First-principles data

At the HSE06+SOC level, In0.125Ga0.875As/Al0.5625Ga0.4375As0.8125P0.1875 on GaAs(001) shows a CBO (Al0.5625Ga0.4375As0.8125P0.1875 relative to In0.125Ga0.875As) of 0.394 eV, a VBO (In0.125Ga0.875As relative to Al0.5625Ga0.4375As0.8125P0.1875) of 0.436 eV, a calculated bandgap of In0.125Ga0.875As of 1.09 eV and a calculated bandgap of Al0.5625Ga0.4375As0.8125P0.1875 of 1.92 eV. According to a dielectric-dependent hybrid+SOC, LaGa0.75Sc0.25O3/LaScO3 on SrSnO3(001) (remark: this method failed a lab check: barrier for electrons) has a CBO (LaScO3 relative to LaGa0.75Sc0.25O3) of -0.016 eV. At the HSE06+SOC level, the InAs/In0.625Al0.375P heterojunction, (110) orientation, at the in-plane lattice constant of InP shows a CBO (In0.625Al0.375P relative to InAs) of 0.694 eV, a VBO (InAs relative to In0.625Al0.375P) of 0.704 eV, a calculated bandgap of InAs of 0.375 eV and a calculated bandgap of In0.625Al0.375P of 1.772 eV. At the a dielectric-dependent hybrid+SOC level, the LaInO3/SrHfO3 heterojunction, (001) orientation, at the in-plane lattice constant of SrHfO3 (remark: this method failed a lab check: barrier for electrons) shows a CBO (SrHfO3 relative to LaInO3) of 0.958 eV. According to HSE06+SOC, the Ge/Si0.25Ge0.75 heterojunction, (001) orientation, at the in-plane lattice constant of Si0.25Ge0.75 has a CBO (Si0.25Ge0.75 relative to Ge) of -0.0333 eV, a VBO (Ge relative to Si0.25Ge0.75) of 0.254 eV, a calculated bandgap of Ge of 0.704 eV and a calculated bandgap of Si0.25Ge0.75 of 0.925 eV. According to a dielectric-dependent hybrid+SOC, the NaTaO3/KNbO3 heterojunction, (001) orientation, at the in-plane lattice constant of KNbO3 (remark: this method failed a lab check: barrier for electrons) has a CBO (KNbO3 relative to NaTaO3) of -0.966 eV. According to a dielectric-dependent hybrid+SOC, the β-Al0.25Ga1.75O3/β-Al0.5In0.25Ga1.25O3 heterojunction, (010) orientation, at the in-plane lattice constant of β-Al0.25Ga1.75O3 has a CBO (β-Al0.5In0.25Ga1.25O3 relative to β-Al0.25Ga1.75O3) of -0.017 eV, a calculated bandgap of β-Al0.25Ga1.75O3 of 5.310 eV and a calculated bandgap of β-Al0.5In0.25Ga1.25O3 of 5.194 eV. At the HSE06+SOC level, the GaAs/In0.3125Al0.25Ga0.4375P heterojunction, (001) orientation, at the in-plane lattice constant of In0.3125Al0.25Ga0.4375P shows a CBO (In0.3125Al0.25Ga0.4375P relative to GaAs) of 0.147 eV, a VBO (GaAs relative to In0.3125Al0.25Ga0.4375P) of 0.661 eV, a calculated bandgap of GaAs of 1.37 eV and a calculated bandgap of In0.3125Al0.25Ga0.4375P of 2.18 eV. According to HSE06+SOC, the AlN/In0.3125Al0.6875N heterojunction, (0001) orientation, at the in-plane lattice constant of GaN has a CBO (In0.3125Al0.6875N relative to AlN) of -1.616 eV, a calculated bandgap of AlN of 5.080 eV and a calculated bandgap of In0.3125Al0.6875N of 2.908 eV. At the HSE06+SOC level, the In0.4375Al0.1875Ga0.375As/In0.3125Al0.6875As0.8125Sb0.1875 heterojunction, (001) orientation, at the in-plane lattice constant of InP shows a CBO (In0.3125Al0.6875As0.8125Sb0.1875 relative to In0.4375Al0.1875Ga0.375As) of 0.582 eV, a VBO (In0.4375Al0.1875Ga0.375As relative to In0.3125Al0.6875As0.8125Sb0.1875) of 0.001 eV, a calculated bandgap of In0.4375Al0.1875Ga0.375As of 0.918 eV and a calculated bandgap of In0.3125Al0.6875As0.8125Sb0.1875 of 1.501 eV. At the HSE06+SOC level, the MgSe/Hg0.375Zn0.625Se heterojunction, (001) orientation, at the in-plane lattice constant of InP shows a CBO (Hg0.375Zn0.625Se relative to MgSe) of -1.332 eV, a VBO (MgSe relative to Hg0.375Zn0.625Se) of -1.097 eV, a calculated bandgap of MgSe of 3.524 eV and a calculated bandgap of Hg0.375Zn0.625Se of 1.094 eV. According to HSE06+SOC, the CdS/Zn0.6875Cd0.3125Se heterojunction, (001) orientation, at the in-plane lattice constant of Zn0.6875Cd0.3125Se has a CBO (Zn0.6875Cd0.3125Se relative to CdS) of 0.399 eV, a VBO (CdS relative to Zn0.6875Cd0.3125Se) of -0.579 eV, a calculated bandgap of CdS of 2.092 eV and a calculated bandgap of Zn0.6875Cd0.3125Se of 1.913 eV. At the HSE06+SOC level, In0.3125Ga0.6875As0.75P0.25/In0.4375Al0.5625P on GaAs(001) shows a CBO (In0.4375Al0.5625P relative to In0.3125Ga0.6875As0.75P0.25) of 0.227 eV, a VBO (In0.3125Ga0.6875As0.75P0.25 relative to In0.4375Al0.5625P) of 0.788 eV, a calculated bandgap of In0.3125Ga0.6875As0.75P0.25 of 1.16 eV and a calculated bandgap of In0.4375Al0.5625P of 2.18 eV. At the HSE06+SOC level, the Si0.90625Ge0.09375/Si0.4375Ge0.5625 heterojunction, (001) orientation, at the in-plane lattice constant of Si0.4375Ge0.5625 shows a CBO (Si0.4375Ge0.5625 relative to Si0.90625Ge0.09375) of 0.431 eV, a VBO (Si0.90625Ge0.09375 relative to Si0.4375Ge0.5625) of -0.250 eV, a calculated bandgap of Si0.90625Ge0.09375 of 0.776 eV and a calculated bandgap of Si0.4375Ge0.5625 of 0.958 eV. According to a dielectric-dependent hybrid+SOC, the Sr0.5Pb0.5SnO3/BiSc0.5Y0.5O3 heterojunction, (001) orientation, at the in-plane lattice constant of BiSc0.5Y0.5O3 (remark: this method failed a lab check: barrier for electrons) has a CBO (BiSc0.5Y0.5O3 relative to Sr0.5Pb0.5SnO3) of 0.841 eV. At the HSE06+SOC level, Al0.375Ga0.625As/AlAs on GaAs(001) shows a CBO (AlAs relative to Al0.375Ga0.625As) of -0.210 eV, a VBO (Al0.375Ga0.625As relative to AlAs) of 0.369 eV, a calculated bandgap of Al0.375Ga0.625As of 1.812 eV and a calculated bandgap of AlAs of 1.971 eV. At the a dielectric-dependent hybrid+SOC level, the β-In0.25Ga1.75O3/β-Al0.5In0.25Ga1.25O3 heterojunction, (010) orientation, at the in-plane lattice constant of β-In0.25Ga1.75O3 shows a CBO (β-Al0.5In0.25Ga1.25O3 relative to β-In0.25Ga1.75O3) of 0.427 eV, a calculated bandgap of β-In0.25Ga1.75O3 of 4.75 eV and a calculated bandgap of β-Al0.5In0.25Ga1.25O3 of 5.07 eV. According to HSE06+SOC, the Hg0.625Cd0.375Se/Cd0.1875Mg0.8125Se0.9375Te0.0625 heterojunction, (001) orientation, at the in-plane lattice constant of ZnTe has a CBO (Cd0.1875Mg0.8125Se0.9375Te0.0625 relative to Hg0.625Cd0.375Se) of 1.723 eV, a VBO (Hg0.625Cd0.375Se relative to Cd0.1875Mg0.8125Se0.9375Te0.0625) of 0.710 eV, a calculated bandgap of Hg0.625Cd0.375Se of 0.285 eV and a calculated bandgap of Cd0.1875Mg0.8125Se0.9375Te0.0625 of 2.718 eV. At the a dielectric-dependent hybrid+SOC level, La0.5Y0.5InO3/LaSc0.75Y0.25O3 on SrHfO3(001) (remark: this method failed a lab check: barrier for electrons) shows a CBO (LaSc0.75Y0.25O3 relative to La0.5Y0.5InO3) of 1.390 eV. According to HSE06+SOC, In0.9375Ga0.0625As0.5625P0.4375/In0.75Al0.25As on InP(110) has a CBO (In0.75Al0.25As relative to In0.9375Ga0.0625As0.5625P0.4375) of 0.145 eV, a VBO (In0.9375Ga0.0625As0.5625P0.4375 relative to In0.75Al0.25As) of -0.049 eV, a calculated bandgap of In0.9375Ga0.0625As0.5625P0.4375 of 0.804 eV and a calculated bandgap of In0.75Al0.25As of 0.900 eV. According to HSE06+SOC, the Zn0.1875Cd0.625Mg0.1875Se0.0625Te0.9375/ZnTe heterojunction, (110) orientation, at the in-plane lattice constant of Hg0.5Zn0.5Te has a CBO (ZnTe relative to Zn0.1875Cd0.625Mg0.1875Se0.0625Te0.9375) of 0.110 eV, a VBO (Zn0.1875Cd0.625Mg0.1875Se0.0625Te0.9375 relative to ZnTe) of -0.176 eV, a calculated bandgap of Zn0.1875Cd0.625Mg0.1875Se0.0625Te0.9375 of 1.601 eV and a calculated bandgap of ZnTe of 1.534 eV. According to HSE06+SOC, the GaAs/In0.375Al0.625As0.125P0.875 heterojunction, (001) orientation, at the in-plane lattice constant of GaAs has a CBO (In0.375Al0.625As0.125P0.875 relative to GaAs) of 0.085 eV, a VBO (GaAs relative to In0.375Al0.625As0.125P0.875) of 0.725 eV, a calculated bandgap of GaAs of 1.304 eV and a calculated bandgap of In0.375Al0.625As0.125P0.875 of 2.114 eV. At the HSE06+SOC level, InP/In0.75Al0.25As0.5P0.5 on InP(001) shows a CBO (In0.75Al0.25As0.5P0.5 relative to InP) of 0.103 eV, a VBO (InP relative to In0.75Al0.25As0.5P0.5) of -0.110 eV, a calculated bandgap of InP of 1.384 eV and a calculated bandgap of In0.75Al0.25As0.5P0.5 of 1.378 eV. At the HSE06+SOC level, the AlN/Al0.1875Ga0.8125N heterojunction, (0001) orientation, at the in-plane lattice constant of AlN shows a CBO (Al0.1875Ga0.8125N relative to AlN) of -1.211 eV, a calculated bandgap of AlN of 5.636 eV and a calculated bandgap of Al0.1875Ga0.8125N of 3.693 eV.